## Na4CaCl6 (space group Cmcm, #63)
r²SCAN + spin-orbit coupling results
spin splitting of the valence band: 0.00 meV
valence-band spin-splitting constant: 0.00 eV Å
spin splitting ΔCB: 0.00 meV
spin-splitting strength α in the conduction band: 0.00 eV Å

## CsSrBr3 (space group Pnma, #62)
r²SCAN + spin-orbit coupling results
spin splitting of the valence band: 0.00 meV
valence-band spin-splitting constant: 0.00 eV Å
spin splitting ΔCB: 0.00 meV
spin-splitting strength α in the conduction band: 0.00 eV Å

## AcMgON (space group Pca21, #29)
r²SCAN + spin-orbit coupling results
spin splitting of the valence band: 1 meV
spin splitting ΔCB: 10 meV
spin-splitting strength α in the conduction band: 0.21 eV Å

## AgBiO2 (space group C2/m, #12)
r²SCAN + spin-orbit coupling results
spin splitting of the valence band: 0.00 meV
valence-band spin-splitting constant: 0.00 eV Å
spin splitting ΔCB: 0.00 meV
spin-splitting strength α in the conduction band: 0.00 eV Å

## TlGa2F9 (space group P321)
r²SCAN + spin-orbit coupling results
spin splitting of the valence band: 0.00 meV
valence-band spin-splitting constant: 0.06 eV Å
spin splitting ΔCB: 0.00 meV

## C16H8F3NS3 (space group P-1, #2)
r²SCAN + spin-orbit coupling results
spin splitting of the valence band: 0.00 meV
valence-band spin-splitting constant: 0.00 eV Å
spin splitting ΔCB: 0.00 meV
spin-splitting strength α in the conduction band: 0.00 eV Å

## K2HfTe3O12 (space group R-3m, #166)
r²SCAN + spin-orbit coupling results
spin splitting of the valence band: 0.00 meV
valence-band spin-splitting constant: 0.00 eV Å
spin splitting ΔCB: 0.00 meV
spin-splitting strength α in the conduction band: 0.00 eV Å

## Zn2SnF6 (space group P-31m, #162)
r²SCAN + spin-orbit coupling results
spin splitting of the valence band: 0.00 meV
valence-band spin-splitting constant: 0.00 eV Å
spin splitting ΔCB: 0.00 meV
spin-splitting strength α in the conduction band: 0.00 eV Å